Computed values

[r²SCAN with HSE06 band edges] Cu2HfSe3 (C2/m, No. 12), copper vacancy, Wyckoff 4i, x = 0.29, y = 0, z = 0.56, growth conditions giving the defect its lowest formation energy: formation energy with Fermi level at valence band top (charge 0) = 0.58 eV, formation energy with Fermi level at valence band top (charge -1) = 0.62 eV
[r²SCAN with HSE06 band edges] SrTiSiO5 (C2/c), Ti vacancy, in the growth that favours it most (remark: further charges may be stable): formation energy with Fermi level at valence band top (charge +2) = 2.68 eV, formation energy with Fermi level at valence band top (charge +1) = 4.13 eV, formation energy with Fermi level at valence band top (charge 0) = 6.30 eV, formation energy with Fermi level at valence band top (charge -1) = 8.39 eV, formation energy with Fermi level at valence band top (charge -2) = 10.77 eV
[r²SCAN with HSE06 band edges] Ca3In2Si3O12 (Ia-3d), O vacancy, in the growth that favours it most (remark: further charges may be stable): formation energy with Fermi level at valence band top (charge +2) = -4.00 eV, formation energy with Fermi level at valence band top (charge +1) = -0.36 eV, formation energy with Fermi level at valence band top (charge 0) = 2.52 eV
[r²SCAN with HSE06 band edges] V2O3(SeO4)2 (C2/c, No. 15), nitrogen substituting for oxygen, Wyckoff site 8f, x = 0.24, y = 0.15, z = 0.28, chemical potentials fixed by the decomposition phases (remark: further charges may be stable): formation energy with Fermi level at valence band top (charge 0) = 3.98 eV, formation energy with Fermi level at valence band top (charge -1) = 7.50 eV
[r²SCAN with HSE06 band edges] orthorhombic BaTiO3, barium vacancy, under the most favorable growth conditions for the defect (remark: By its imaginary polar vibration the perfect crystal would distort at 0 K, and these numbers are for the undistorted form): formation energy with Fermi level at valence band top (charge +2) = 2.32 eV, formation energy with Fermi level at valence band top (charge +1) = 3.05 eV, formation energy with Fermi level at valence band top (charge -2) = 5.50 eV
[r²SCAN with HSE06 band edges] InGa7As8 (F-43m), C on As's site, site 16e at 0.13 0.13 0.13, in the growth that favours it most: formation energy with Fermi level at valence band top (charge 0) = 2.18 eV, formation energy with Fermi level at valence band top (charge -1) = 2.21 eV
[r²SCAN with HSE06 band edges] BaSi2P2 (P4_2mc, No. 105), interstitial hydrogen, under the most favorable growth conditions for the defect: formation energy with Fermi level at valence band top (charge +1) = 0.74 eV, formation energy with Fermi level at valence band top (charge -1) = 2.46 eV
[r²SCAN with HSE06 band edges] AgCuO2 (C2/m, No. 12), sulfur substituting for oxygen, equilibrated with the crystal's decomposition phases: formation energy with Fermi level at valence band top (charge 0) = 6.34 eV
[r²SCAN with HSE06 band edges] Be4Te3Se (P-4m2, No. 115), iodine substituting for tellurium, 2f (0.5, 0.5, 0.26), growth limit minimizing the defect's ΔH_f: formation energy with Fermi level at valence band top (charge +1) = -0.08 eV, formation energy with Fermi level at valence band top (charge -1) = 4.50 eV
[r²SCAN with HSE06 band edges] BeZnGe2As4 (I-42m, No. 121), zinc vacancy, under the most favorable growth conditions for the defect: formation energy with Fermi level at valence band top (charge +2) = 2.72 eV, formation energy with Fermi level at valence band top (charge +1) = 2.27 eV, formation energy with Fermi level at valence band top (charge 0) = 2.11 eV, formation energy with Fermi level at valence band top (charge -1) = 2.21 eV, formation energy with Fermi level at valence band top (charge -2) = 2.61 eV
[r²SCAN with HSE06 band edges] SrMg3SiN4 (I4_1/a, No. 88), europium substituting for strontium, under the most favorable growth conditions for the defect: formation energy with Fermi level at valence band top (charge +1) = -1.47 eV, formation energy with Fermi level at valence band top (charge 0) = 0.00 eV, formation energy with Fermi level at valence band top (charge -1) = 3.75 eV, formation energy with Fermi level at valence band top (charge -2) = 7.77 eV, formation energy with Fermi level at valence band top (charge -3) = 12.02 eV
[r²SCAN+rVV10 with HSE06 band edges] MgHg2Cd2Te5 (I-4m2, No. 119), tellurium vacancy, Wyckoff 2c, x = 0, y = 0.5, z = 0.25, in the chemical potential limit that most favors the defect: formation energy with Fermi level at valence band top (charge +2) = 0.28 eV, formation energy with Fermi level at valence band top (charge 0) = 1.27 eV, formation energy with Fermi level at valence band top (charge -1) = 2.40 eV, formation energy with Fermi level at valence band top (charge -2) = 3.19 eV
[r²SCAN+rVV10 with HSE06 band edges] Al2SbAs (P-4m2, No. 115), interstitial antimony, under the most favorable growth conditions for the defect: formation energy with Fermi level at valence band top (charge +3) = 2.35 eV, formation energy with Fermi level at valence band top (charge +2) = 2.58 eV, formation energy with Fermi level at valence band top (charge 0) = 3.40 eV
[r²SCAN+rVV10 with HSE06 band edges] Hg2PBrCl (C2/m), Se on Cl's site, in equilibrium with the phases into which the crystal would decompose (remark: further charges may be stable): formation energy with Fermi level at valence band top (charge +3) = -0.15 eV, formation energy with Fermi level at valence band top (charge +2) = 0.24 eV, formation energy with Fermi level at valence band top (charge +1) = 0.51 eV, formation energy with Fermi level at valence band top (charge -1) = 2.11 eV
[r²SCAN with HSE06 band edges] BaHI3O9 (P2_1/c, No. 14), hydrogen vacancy, equilibrated with the crystal's decomposition phases: formation energy with Fermi level at valence band top (charge 0) = 0.78 eV, formation energy with Fermi level at valence band top (charge -1) = 2.20 eV
[r²SCAN with HSE06 band edges] Ba3Al(BO3)3 (R-3, No. 148), oxygen vacancy, at (0.04, 0.14, 0.38), Wyckoff 18f, defect E_form minimized over allowed chemical potentials: formation energy with Fermi level at valence band top (charge +2) = -5.38 eV, formation energy with Fermi level at valence band top (charge +1) = -1.11 eV, formation energy with Fermi level at valence band top (charge 0) = 2.44 eV, formation energy with Fermi level at valence band top (charge -1) = 8.07 eV, formation energy with Fermi level at valence band top (charge -2) = 14.21 eV